Computed values

| crystal | symmetry | system | method | remark | result |
|---|---|---|---|---|---|
| B3PAsSb | Imm2 | at 3 GPa | HSE06 | - | calculated E_gap 1.19 eV |
| TiAgCuAl | #99 | - | vdW-DF-cx | - | electronic density of states near the Fermi level (within about 0.4 eV) 0.681 states/eV per atom |
| Pb₂WF₈ | #2 | - | HSE06 | - | calculated E_gap 2.23 eV |
| CuOsF₆ | #163 | - | r2SCAN | - | Cu magnetic moment 0.43 Bohr magnetons; Os magnetic moment 1.23 Bohr magnetons; F magnetic moment 0.10 Bohr magnetons |
| TiV9W2Si4 | P-4m2 | - | r2SCAN | - | logarithmic average phonon frequency ω_log in r2SCAN 24.3 meV; clean-limit London penetration depth (r2SCAN) 111 nm; coherence length ξ of the defect-free superconductor calculated with the r2SCAN functional 8 nm; superconducting gap variation over the Fermi surface (r2SCAN) 34 %; r2SCAN-calculated λ × mean-squared phonon energy 647 meV² |
| Li₅PuSe₄ | #71 | - | HSE06 | - | calculated E_gap 2.84 eV |
| Mg6ScS8 | Fm-3m | - | r2SCAN | - | electric field gradient V_zz at Mg 0.08 ×10²¹ V/m²; EFG asymmetry parameter η at the Mg site 0.76; size of the Mg NMR quadrupolar coupling C_Q 0.366 MHz; highest nuclear quadrupole resonance frequency of magnesium 0.101 MHz; electric field gradient V_zz at Sc 0.00 ×10²¹ V/m² |
| Pm-3m Ni3Si(110) on I-42d CuInTe2(110) | - | - | r2SCAN+rVV10 | - | shortest interfacial contact distance 2.40 Å; dipole-induced potential shift at the interface -0.32 eV |
| Ca₂TaN₃ | #36 | (1 1 0)-oriented surface, N-terminated, with CaTaN beneath | r2SCAN | - | outward displacement of the outermost N atoms relative to the slab centre -0.02 Å |
| Nb8CuAg3 | I4mm | - | PET-OMAD-S (machine-learned potential) | - | B_0 152 GPa |
| MnF₃ | #55 | - | HSE06 | - | calculated direct gap E_g^dir 3.32 eV |
| ScSe | R3m | (01-12) surface | RPBE | - | DFT-RPBE adsorption energy E_ads of N -1.31 eV |
| TaVIr2O8 | Immm | +0.5% biaxial strain in the (001) plane | HSE06 | - | average volume per atom 10.8 Å3/atom |
| SrCaSb₄ | #6 | - | r2SCAN+rVV10 | metallic, and in good metals electrons carry most of the heat | ratio of bulk modulus to shear modulus 1.84; longitudinal elastic wave velocity (v_l) 3.30 km s⁻¹; transverse sound velocity 1.85 km s⁻¹; average elastic wave velocity v_m 2.06 km s⁻¹; θ_Debye 197 K; κ_min 0.40 W m⁻¹ K⁻¹ |
| KSrBiCl₆ | #163 | - | r2SCAN+rVV10 | - | closest Bi–Cl contact distance 2.72 Å; closest Sr–Cl contact distance 2.89 Å; closest K–Cl contact distance 3.11 Å |
| CuBF4 | P21/c | - | r2SCAN | - | phonon contribution to the Helmholtz free energy (T = 50 K) 75 meV atom⁻¹; phonon contribution to the Helmholtz free energy (T = 100 K) 72 meV atom⁻¹; phonon contribution to the Helmholtz free energy (T = 200 K) 58 meV atom⁻¹; phonon contribution to the Helmholtz free energy (T = 298 K) 37 meV atom⁻¹; phonon contribution to the Helmholtz free energy (T = 600 K) -62 meV atom⁻¹; phonon contribution to the Helmholtz free energy (T = 1000 K) -247 meV atom⁻¹ |
| BiTi₄N₂S | #187 | - | r2SCAN | - | formation energy -1.36 eV atom⁻¹ |
| Sm₂SCl₄ | #15 | T = 300 K | r2SCAN | - | median mean free path Λ of thermal energy carriers 17 nm; median group velocity of heat-carrying phonons 2.2 km s⁻¹; median relaxation time τ of the heat carriers 6.5 ps |
| tetragonal AuI (001) on top of TiO₂ (100) (P4₂/mnm) | - | - | r2SCAN+rVV10 | - | work per unit area to separate the interface into two free surfaces 0.192 J/m^2; shortest interfacial contact distance 3.05 Å; dipole-induced potential shift at the interface -0.397 eV |
| HfAu₄Al₂ | #166 | - | r2SCAN | - | closest Au–Al contact distance 2.60 Å; closest Hf–Au contact distance 2.87 Å |
| Na₂Sc(CO₃)(PO₄) | #11 | - | r2SCAN with spin–orbit coupling | - | spin-splitting energy ΔE (VB) 0.00 meV; VB spin-splitting coefficient α 0.00 eV Å; energy separation of the spin-split conduction bands 0.00 meV; spin-splitting parameter α of the conduction band 0.00 eV Å |
| BaGa2O3S | Imm2 | - | r2SCAN | - | O 2p electron count per atom (filled states) 5.1; occupied O 2p band center relative to the valence band maximum -2.06 eV; S 3p electron count per atom (filled states) 4.9; occupied S 3p band center relative to the valence band maximum -1.22 eV |
| Sc4AsSb2Bi | P2/m | - | PET-OMAD-S (machine-learned potential) | - | average volume per atom 23.7 Å3/atom |
| PtGe₁₃Si₁₇P | #6 | - | r2SCAN | - | Pt 5d electron count per atom (filled states) 9.0; occupied Pt 5d band centre relative to E_F -4.06 eV; Ge 4s electron count per atom (filled states) 1.3; occupied Ge 4s band centre relative to E_F -9.49 eV; Ge 4p electron count per atom (filled states) 2.7; occupied Ge 4p band centre relative to E_F -3.91 eV |